Calculated properties

Pd9SnSb2 (space group P4/mmm, No. 123) by r²SCAN → width of the energy range where the principal components of Re ε differ in sign 0.00 eV, mean imaginary part of the interband dielectric function from 800 to 2500 nm 29
SrRh2Zn5 (space group Immm, No. 71) by r²SCAN → width of the energy range where the principal components of Re ε differ in sign 0.00 eV, mean imaginary part of the interband dielectric function from 800 to 2500 nm 31
Hg3UF6 (space group P-31m) by r2SCAN+rVV10 → width of the energy range where the principal components of Re ε differ in sign 3.30 eV, mean imaginary part of the interband dielectric function from 800 to 2500 nm 0.62
PdPt2Cu (space group P4/mmm, No. 123) by r²SCAN → width of the energy range where the principal components of Re ε differ in sign 0.00 eV, mean imaginary part of the interband dielectric function from 800 to 2500 nm 48
Sc2IrPd3Ge4 (space group P-4m2) by r²SCAN → width of the energy range where the principal components of Re ε differ in sign 0.00 eV, mean imaginary part of the interband dielectric function from 800 to 2500 nm 31
LaPdGa3 (space group Cmcm) by r²SCAN → width of the energy range where the principal components of Re ε differ in sign 0.00 eV, mean imaginary part of the interband dielectric function from 800 to 2500 nm 34
YAu2Zn4 (space group Cmmm) by r²SCAN → width of the energy range where the principal components of Re ε differ in sign 0.00 eV, mean imaginary part of the interband dielectric function from 800 to 2500 nm 36
ordered Hf0.5Zr1.5Bi (space group Cmmm, No. 65) by r²SCAN → width of the energy range where the principal components of Re ε differ in sign 0.00 eV, mean imaginary part of the interband dielectric function from 800 to 2500 nm 38
Sc2Pd2Si (space group C2/c, No. 15) by r²SCAN → width of the energy range where the principal components of Re ε differ in sign 0.00 eV, mean imaginary part of the interband dielectric function from 800 to 2500 nm 39
Sc5Al2Bi (space group I4/mcm, No. 140) by r²SCAN → width of the energy range where the principal components of Re ε differ in sign 0.00 eV, mean imaginary part of the interband dielectric function from 800 to 2500 nm 35
Y5IrS4 (space group I4/mmm, No. 139) by r²SCAN → width of the energy range where the principal components of Re ε differ in sign 0.00 eV, mean imaginary part of the interband dielectric function from 800 to 2500 nm 23
SmCu2Si2 (space group I4/mmm) by r²SCAN → width of the energy range where the principal components of Re ε differ in sign 0.00 eV, mean imaginary part of the interband dielectric function from 800 to 2500 nm 16
Mg3Pt2Ga (space group Ibam, No. 72) by r²SCAN → width of the energy range where the principal components of Re ε differ in sign 0.00 eV, mean imaginary part of the interband dielectric function from 800 to 2500 nm 45
Pr4Pd10In21 (space group C2/m, No. 12) by r²SCAN → width of the energy range where the principal components of Re ε differ in sign 0.00 eV, mean imaginary part of the interband dielectric function from 800 to 2500 nm 42
SrLa2Mg9 (space group R-3m, No. 166) by r²SCAN → width of the energy range where the principal components of Re ε differ in sign 0.00 eV, mean imaginary part of the interband dielectric function from 800 to 2500 nm 43
Rh2PtZn4 (space group I4/mmm) by r²SCAN → width of the energy range where the principal components of Re ε differ in sign 0.00 eV, mean imaginary part of the interband dielectric function from 800 to 2500 nm 26